Task: estimate the DFT-r2SCAN result for orthorhombic disodium oxide in Pnma.
Answer: unit cell volume 153.8 Å³ and number of atoms in the cell 12

Q: What does r2SCAN+D3(BJ)-ATM give for tetragonal V₂Rh₂ZnIn in P4mm?
A: The unit cell volume (6 atoms) is 89.61 Å³.

Q: What does r2SCAN+rVV10 give for Fr2LiVS4 in Fddd?
A: The unit cell volume is 2003 Å³ and the number of atoms in the cell is 64.

Task: estimate the DFT-r2SCAN result for triclinic SrMg₂Ti₂O₇ in P1.
Answer: unit cell volume (Z = 2) 267.3 Å³

Task: estimate the DFT-PBE result for tetragonal HfSiS in P4/nmm.
Answer: unit cell volume (6 atoms) 99.78 Å³

Q: What does r2SCAN+rVV10 give for cubic HfTi₇N₈ in Fm3̄m?
A: The unit cell volume is 622.1 Å³ and the number of formula units Z is 4.

Q: What does DFT-r2SCAN give for cubic ScCoPtIn in F4̄3m?
A: The unit cell volume is 265.3 Å³ and the number of atoms in the cell is 16.

Task: estimate the DFT-r2SCAN result for Cu4Sn4AsP3 in P-43m.
Answer: unit cell volume 251.0 Å³ and number of formula units Z 1

Task: estimate the DFT-r2SCAN result for cubic NiIr₇ in Fm3̄m.
Answer: unit cell volume (32 atoms) 445.1 Å³ and volume per atom 13.91 Å³

Q: What does DFT-PBEsol give for hexagonal WNb₂CN₂ in P6̄m2?
A: The unit cell volume is 63.75 Å³ and the number of formula units Z is 1.

Q: What does PW91 give for tetragonal NaAlGe in P4/nmm?
A: The unit cell volume is 130.6 Å³, the number of formula units Z is 2 and the volume per atom is 21.77 Å³.

Q: What does DFT-r2SCAN give for monoclinic Ca₂LaAu₂ in P2₁/m?
A: The unit cell volume (10 atoms) is 300.1 Å³.

Task: estimate the r2SCAN+D3(BJ) result for Sb4TeSe5 in Cm.
Answer: unit cell volume (20 atoms) 561.2 Å³

Q: What does GFN1-xTB (tight binding) give for SnSi2Ge3 in I-4m2?
A: The unit cell volume (Z = 2) is 294.4 Å³ and the volume per atom is 24.54 Å³.

Task: estimate the PET-OMat-S (machine-learned potential) result for rhombohedral FeRhF₆ in R3̄.
Answer: unit cell volume (hexagonal axes, Z = 3) 311.3 Å³ and volume per atom 12.97 Å³

Q: What does DFT-HSE06 give for tetragonal Au₂AgPdIn₂ in P4̄m2?
A: The unit cell volume (6 atoms) is 128.7 Å³.

Task: estimate the DFT-r2SCAN result for trigonal Na₂Ca₆O₇ in P3̄m1.
Answer: unit cell volume (Z = 1) 220.5 Å³ and volume per atom 14.70 Å³

Q: What does rVV10 give for monoclinic YAlCl₆ in C2?
A: The unit cell volume is 416.5 Å³ and the number of atoms in the cell is 16.

Task: estimate the r2SCAN+rVV10 result for rhombohedral NaSmSe₂ in R3̄m.
Answer: unit cell volume (hexagonal axes) 313.6 Å³ and number of atoms in the cell 12

Task: estimate the DFT (LDA) result for K3Cu3P2 in R-3m.
Answer: unit cell volume (hexagonal axes) 509.6 Å³ and number of atoms in the cell 24

Task: estimate the DFT-PBEsol result for hexagonal gadolinium(III) oxide.
Answer: unit cell volume 69.26 Å³ and number of atoms in the cell 5

Task: estimate the r2SCAN+rVV10 result for cubic Rb₂LiSbBr₆ in Fm3̄m.
Answer: unit cell volume (40 atoms) 1290 Å³

Task: estimate the DFT-r2SCAN result for Sr3Ru2O9 in P-1.
Answer: unit cell volume 779.0 Å³, number of atoms in the cell 56 and volume per atom 13.91 Å³

Q: What does rev-vdW-DF2 give for orthorhombic BaLa₂In₂S₇ in Pbam?
A: The unit cell volume is 584.2 Å³ and the number of atoms in the cell is 24.